Computed values

According to PBE0, Na3PuO4 (Fmmm, no. 69) (remark: another spin order may be lower) has a total magnetic moment of 3.00 μB/formula unit.
At the HSE06 level, MgHf2O5 (Imm2, no. 44) shows a total magnetic moment of 0.00 μB/formula unit.